Simulation summary

compound  space group  functional  result
BiCd3I3  #6  PET-OMat-S (machine-learned potential)  volume of the conventional unit cell 318.8 Å³; number of atoms in the cell 7; volume per atom 45.54 Å³
Cu2O3Sn  #44  DFT (PBEsol)  volume of the unit cell (Z = 2) 154.0 Å³
Ca3Cd2  #127  DFT (r2SCAN)  unit-cell volume 318.3 Å³; number of atoms in the cell 10
CrN3Ta2  #189  PET-OMat-S (machine-learned potential)  volume of the conventional unit cell (6 atoms) 64.67 Å³
CdHg3Te4  #121  DFT (r2SCAN)  unit-cell volume 567.0 Å³; number of formula units Z 2
Bi3Pd2Sb3Zr4  #42  DFT (r2SCAN)  cell volume (Z = 4) 1127 Å³
Ir2W  #63  DFT (r2SCAN)  cell volume (12 atoms) 176.0 Å³
NiSiTe  #216  DFT (r2SCAN)  volume of the conventional unit cell (12 atoms) 221.3 Å³
4H-Si  #194  DFT (r2SCAN)  volume of the conventional unit cell 161.3 Å³; number of atoms in the cell 8
AsF2O2Sb  #2  r2SCAN+D4  unit-cell volume 186.2 Å³; number of formula units Z 2
BeSe  #136  BEEF-vdW  cell volume 147.0 Å³; number of formula units Z 4; volume per atom 18.38 Å³
BrClIn2  #6  hybrid DFT (HSE06)  volume of the unit cell 130.1 Å³; number of atoms in the cell 4
Gd2S3-type O3Sc2  -  DFT (r2SCAN)  unit cell volume 206.5 Å³; number of atoms in the cell 20
B4Ta2V3  #71  DFT (r2SCAN)  unit-cell volume (Z = 2) 190.1 Å³
GeMg4N8SiZr2  #1  DFT (PBEsol)  cell volume V 203.1 Å³; number of atoms in the cell 16
Fe4Si3Zn  #229  DFT (PBEsol)  volume of the conventional unit cell 167.5 Å³; number of atoms in the cell 16
Ti4Co6Rh2In3Ga  R-3m  DFT (r2SCAN)  conventional cell volume (hexagonal axes) 678.2 Å³; number of atoms in the cell 48
C14H16N2S4  #15  r2SCAN+rVV10  unit cell volume 1466 Å³; number of atoms in the cell 144; volume per atom 10.18 Å³
AsN2SZr4  #187  r2SCAN+D3(BJ)  cell volume (8 atoms) 121.6 Å³
Bi2Ge2O5  #164  rev-vdW-DF2  cell volume V (9 atoms) 139.0 Å³
Ta3V8W  #160  DFT (PBE)  volume of the conventional unit cell (hexagonal axes, Z = 3) 536.7 Å³
Na3Co4S8  P-3m1  DFT (PBE)  conventional cell volume 260.2 Å³; number of atoms in the cell 15
AuMo  #221  DFT (r2SCAN)  conventional cell volume (2 atoms) 33.24 Å³
NaO2Br  P21/c  hybrid DFT (HSE06)  unit cell volume (Z = 4) 287.3 Å³